* ZrSnPtS6 [Cm, No. 8]: r2SCAN+D3(BJ) mean distance from the S site to its 3 nearest neighbours 2.514 Å